Computed values

Task: estimate the r2SCAN meta-GGA result for AuHfNi (Pnma).
Answer: E_form -0.5 eV/atom

Q: What does r2SCAN meta-GGA give for Mn2Pd3 (I4/mmm)?
A: The EFG tensor eigenvalue V_zz for Mn is -1.37 ×10²¹ V/m², the EFG asymmetry (Mn) is 0.36, the modulus of the manganese nuclear quadrupole coupling e²Qq/h is 10.9 MHz and the maximum manganese nuclear quadrupole resonance (NQR) frequency is 3.19 MHz.

Q: What does r2SCAN + spin-orbit coupling give for HfKLiO₃ (Cmcm)?
A: The SOC-induced valence-band spin splitting is 0.00 meV, the α (VB spin splitting) is 0.00 eV Å, the spin splitting Δ_CB is 0.00 meV and the conduction-band spin-splitting coefficient α is 0.00 eV Å.

Task: estimate the GGA-PBEsol result for Co₃O₁₂SrV₄ (Im3̄) (lattice fixed to that of CaCo₃V₄O₁₂).
Answer: max. atomic spin moment m_s 1.355 Bohr magnetons

Task: estimate the r2SCAN+rVV10 result for GeHgS₃ (P1̄).
Answer: effective hole mass along a direction tilted 16° from the c axis 1.2 m₀, hole mass 18° off [111̄] 2.0 m₀ and hole effective mass at 20 degrees from the direction perpendicular to the bc plane 6.7 m₀

Task: estimate the r2SCAN meta-GGA result for interstitial Mg (Mgᵢ) in glassy La₄₀O₆₀ (at.%) (site average, E_F = 0 at the VBM, chemical potential of Mg set to hcp bulk) (remark: the same calculation in HSE06 failed its lab check; a learned potential made the glass).
Answer: defect formation energy (q = +2) -5.44 eV, defect formation energy (q = +1) -2.19 eV and defect formation energy (q = 0) 1.34 eV

Task: estimate the DFT-LDA result for ReS₂Se₄Ti₂ (P3m1).
Answer: density of states within about 0.2 eV of the Fermi energy 0.440 states/eV per atom

Q: What does r2SCAN meta-GGA give for MgIrCuGa (F-43m)?
A: The elastic stiffness constant C11 is 159 GPa, the elastic stiffness constant C12 is 147 GPa and the elastic stiffness constant C44 is 87.5 GPa.